With r2SCAN+rVV10, we obtain for C₉H₇N₇ in Pc a m*h,a of 6.2 mₑ and a mh* (⊥ ab plane) of 17 mₑ.
With HSE06, we obtain for NiSnSb in Pmn21 a computed bandgap energy of 0.00 eV.
With r2SCAN+rVV10, we obtain for GeSb₂Te₄ (GST-124) in Pbam an average atomic basin volume of germanium from Bader analysis of 18.6 Å3, an average atomic basin volume of antimony from Bader analysis of 30.7 Å3 and an average atomic basin volume of tellurium from Bader analysis of 38.4 Å3.
Calculations on Ca3BCNCl2 in Pnma (at 600 K) with r2SCAN yield a κph of 1.7 W/(m K), an isotope-pure lattice thermal conductivity (LTC) of 1.8 W/(m K), a lattice thermal conductivity including grain-boundary scattering (100 nm grains) of 1.6 W/(m K), a lattice thermal diffusivity of 0.84 mm²/s, a ρc_v of 2.06 MJ/(m³ K) and a mode-heat-capacity-weighted average anharmonic linewidth as a percentage of frequency of 4.1.
With r2SCAN, we obtain for Mo₅B₂As in I4/mcm a free-carrier plasma energy without interband screening of 4.76 eV, a negative of the ratio of the real to the imaginary part of the permittivity at 633 nm of 0.64, a total solar absorptance of an opaque surface of 31 %, a T_lum (film thickness 10 nm) of 25 %, a width of the hyperbolic region of 0.00 eV and an average interband contribution to Im(ε) in the 800–2500 nm range of 68.
Calculations on GaAl₃O₆ in R3̄ with r2SCAN yield a frequency of the strongest IR mode of 552 cm⁻¹, a maximum IR mode intensity of 3129 km/mol, a total integrated IR intensity of 7992 km/mol and a highest polar longitudinal optical phonon frequency of 857 cm⁻¹.
Calculations on a P substitutional on Si in wurtzite-stannite Cu₂HgSiS₄ with HSE06 (remark: further charges may be stable) yield a donor level (1+/0) above Ev of 1.62 eV and a donor level (1+/0) below Ec of 0.02 eV.
With r2SCAN+U+rVV10, we obtain for Ag₂PbMnBr₈ in P2/m a V/N of 28.5 Å³/atom.
With r2SCAN, we obtain for Ti₆Ni₇ in R3̄m a G of 87.2 GPa, a Young's modulus (Y) of 225 GPa, a Poisson's ratio σ of 0.29, a calculated density of 6.87 g cm⁻³, a hydrostatic bulk modulus of 179 GPa and a universal anisotropic index of 0.25.
With r2SCAN+rVV10, we obtain for CsTbZnSe₃ in Cmcm (at a temperature of 600 K) a κph of 0.74 W/(m K), an isotope-pure lattice thermal conductivity (LTC) of 0.74 W/(m K), a lattice thermal conductivity including grain-boundary scattering (100 nm grains) of 0.65 W/(m K), a lattice thermal diffusivity of 0.53 mm²/s, a ρc_v of 1.38 MJ/(m³ K) and a mode-heat-capacity-weighted average anharmonic linewidth as a percentage of frequency of 4.6.
With r2SCAN, we obtain for Rb₃Na₄Au₄ in Immm an absorptive part of the interband relative permittivity at 3 eV of 1.6 and an absorptive part of the interband relative permittivity at 5 eV of 3.1.
Calculations on CoAg₃Al₃ in R3m with r2SCAN yield a V/N of 15.6 Å³/atom.
Calculations on MgRuO₄ in P2₁/c (at a temperature of 300 K) with r2SCAN yield a size of cubic forces relative to harmonic forces in per cent for classical thermal motion of 17, a percentage of the inverse lifetime of heat-carrying phonons due to four-phonon collisions of 8 and a percent of lattice heat conduction due to interband phonon tunneling of 5.
Calculations on Cu₂NiTaO₆ in P1 with r2SCAN+U shifted to the HSE06 gap yield a direct absorption edge (α = 10 μm⁻¹) of 1.82 eV and an ideal solar cell efficiency η (thickness L = 0.5 μm, direct absorption) of 26.4 %.
Calculations on BaMgZnIn2 in I-4m2 with r2SCAN yield a ρλ along the worst axis of 17.9 ×10⁻¹⁶ Ω m².
With Stillinger-Weber (force field), we obtain for Cd₃HgS₂Te₂ in R3m a c44 of 23.14 GPa, a Hill-averaged Poisson ratio of 0.290, a polycrystalline P-wave velocity of 3.612 km/s, a S-wave velocity of the polycrystalline material of 1.963 km/s and a Debye temperature from elastic constants of 212.0 K.